{"formula": "LaCmCl6", "sg": "P-6", "xc": "r2SCAN+rVV10", "energy above the ground-state hull [meV atom⁻¹]": 4, "cohesive energy (E_coh) [eV atom⁻¹]": 4.78, "ρ [g/cm3]": 4.88, "M_tot [μB per formula unit]": 0.00, "E_form (SOC) [eV atom⁻¹]": -2.734}
{"formula": "LiMnCrTi3(PO4)6", "sg": "R3, rhombohedral", "xc": "r2SCAN+U", "energy above the ground-state hull [meV atom⁻¹]": 1, "ρ [g/cm3]": 3.12}
{"formula": "TlCaCuCl4", "sg": "P2_1/m, monoclinic", "xc": "r2SCAN+rVV10", "energy above the ground-state hull [meV atom⁻¹]": 35, "cohesive energy (E_coh) [eV atom⁻¹]": 3.70, "ρ [g/cm3]": 4.34, "E_form (SOC) [eV atom⁻¹]": -1.685}
{"formula": "La3MnGaSe7", "sg": "P63", "xc": "r2SCAN+rVV10", "energy above the ground-state hull [meV atom⁻¹]": 0.0, "cohesive energy (E_coh) [eV atom⁻¹]": 4.98, "ρ [g/cm3]": 5.92}
{"formula": "Ba2MgAl2As4", "sg": "C2/m, monoclinic", "xc": "r2SCAN+rVV10", "energy above the ground-state hull [meV atom⁻¹]": 47, "cohesive energy (E_coh) [eV atom⁻¹]": 3.90, "ρ [g/cm3]": 4.74}
{"formula": "Na2LaAtO6", "sg": "R-3, rhombohedral", "xc": "DFT (r2SCAN)", "energy above the ground-state hull [meV atom⁻¹]": 50, "ρ [g/cm3]": 5.54, "E_form (SOC) [eV atom⁻¹]": -1.578}
{"formula": "La2NHTe", "sg": "I-4m2, tetragonal", "xc": "DFT (r2SCAN)", "energy above the ground-state hull [meV atom⁻¹]": 0.0, "cohesive energy (E_coh) [eV atom⁻¹]": 5.04, "ρ [g/cm3]": 6.34, "E_form (SOC) [eV atom⁻¹]": -1.591}
{"formula": "CrOF", "sg": "P2_1/m, monoclinic", "xc": "r2SCAN+U", "energy above the ground-state hull [meV atom⁻¹]": 93, "ρ [g/cm3]": 4.00}
{"formula": "CsHgPaBr6", "sg": "P-31c, trigonal", "xc": "r2SCAN+rVV10", "energy above the ground-state hull [meV atom⁻¹]": 102, "cohesive energy (E_coh) [eV atom⁻¹]": 3.41, "ρ [g/cm3]": 4.75, "E_form (SOC) [eV atom⁻¹]": -1.488}
{"formula": "Sr2WO5", "sg": "C2/c, monoclinic", "xc": "DFT (r2SCAN)", "energy above the ground-state hull [meV atom⁻¹]": 64, "cohesive energy (E_coh) [eV atom⁻¹]": 6.13, "ρ [g/cm3]": 6.22, "E_form (SOC) [eV atom⁻¹]": -2.899}
{"formula": "BaAgPS4", "sg": "I-4", "xc": "r2SCAN+rVV10", "energy above the ground-state hull [meV atom⁻¹]": 140, "cohesive energy (E_coh) [eV atom⁻¹]": 3.93, "ρ [g/cm3]": 3.42}
{"formula": "La2Te3", "sg": "I-42d, tetragonal", "xc": "r2SCAN+rVV10", "energy above the ground-state hull [meV atom⁻¹]": 10, "cohesive energy (E_coh) [eV atom⁻¹]": 5.07, "ρ [g/cm3]": 6.50, "E_form (SOC) [eV atom⁻¹]": -1.868, "measured": "La2Te3 (I-43d): cohesive energy 4.76 eV per atom (heats of formation), formation enthalpy -724 kJ/mol (298 K); La2Te3 (Th3P4-defect structure, I-43d): density 6.6 g/cm³"}
{"formula": "Li4CdSn2S7", "sg": "Cc, monoclinic", "xc": "DFT (r2SCAN)", "energy above the ground-state hull [meV atom⁻¹]": 0.0, "cohesive energy (E_coh) [eV atom⁻¹]": 3.50, "ρ [g/cm3]": 3.16, "E_form (SOC) [eV atom⁻¹]": -1.031, "measured": "density 3.208 g/cm³ (monoclinic, X-ray density)"}
{"formula": "C12H8N2O4S", "sg": "C2/c, monoclinic", "xc": "r2SCAN+rVV10", "energy above the ground-state hull [meV atom⁻¹]": 470, "cohesive energy (E_coh) [eV atom⁻¹]": 5.05, "ρ [g/cm3]": 1.67}
{"formula": "Ba3ThSe7", "sg": "Imm2, orthorhombic", "xc": "r2SCAN+rVV10", "energy above the ground-state hull [meV atom⁻¹]": 0.0, "cohesive energy (E_coh) [eV atom⁻¹]": 4.82, "ρ [g/cm3]": 5.73, "E_form (SOC) [eV atom⁻¹]": -1.919}
{"formula": "C14H14CdO8", "sg": "P-1", "xc": "r2SCAN+rVV10", "energy above the ground-state hull [meV atom⁻¹]": 173, "cohesive energy (E_coh) [eV atom⁻¹]": 4.96, "ρ [g/cm3]": 2.07}
{"formula": "InGaTeO6", "sg": "P-31c, trigonal", "xc": "DFT (r2SCAN)", "energy above the ground-state hull [meV atom⁻¹]": 14, "cohesive energy (E_coh) [eV atom⁻¹]": 4.34, "ρ [g/cm3]": 6.59, "E_form (SOC) [eV atom⁻¹]": -1.605}
{"formula": "CsPuVI6", "sg": "P312, trigonal", "xc": "r2SCAN+U", "energy above the ground-state hull [meV atom⁻¹]": 31, "ρ [g/cm3]": 4.35}
{"formula": "Ca2CuWO6", "sg": "P2_1/c, monoclinic", "xc": "r2SCAN+U", "energy above the ground-state hull [meV atom⁻¹]": 40, "ρ [g/cm3]": 6.05}
{"formula": "Ni3V2Se8", "sg": "Pbam, orthorhombic", "xc": "DFT (r2SCAN)", "energy above the ground-state hull [meV atom⁻¹]": 0.0, "cohesive energy (E_coh) [eV atom⁻¹]": 3.95, "ρ [g/cm3]": 5.78}
{"formula": "ordered Rb0.5Na0.5CuI2", "sg": "I222, orthorhombic", "xc": "r2SCAN+rVV10", "energy above the ground-state hull [meV atom⁻¹]": 89, "cohesive energy (E_coh) [eV atom⁻¹]": 2.81, "ρ [g/cm3]": 4.21, "E_form (SOC) [eV atom⁻¹]": -0.790}
{"formula": "CsAlTe3", "sg": "P2_1/c, monoclinic", "xc": "r2SCAN+rVV10", "energy above the ground-state hull [meV atom⁻¹]": 8, "cohesive energy (E_coh) [eV atom⁻¹]": 3.20, "ρ [g/cm3]": 4.59, "E_form (SOC) [eV atom⁻¹]": -0.785}
{"formula": "Bi2MgSnO6", "sg": "P2_1/c, monoclinic", "xc": "DFT (r2SCAN)", "energy above the ground-state hull [meV atom⁻¹]": 41, "cohesive energy (E_coh) [eV atom⁻¹]": 4.43, "ρ [g/cm3]": 8.55, "E_form (SOC) [eV atom⁻¹]": -1.674}
{"formula": "LaUCl6", "sg": "P-6, hexagonal", "xc": "r2SCAN+U", "energy above the ground-state hull [meV atom⁻¹]": 0.0, "ρ [g/cm3]": 4.58}